crystal, space group, theory, surface ionization energy [eV]
Th2N2Te(001), I4/mmm, r2SCAN+rVV10, 6.00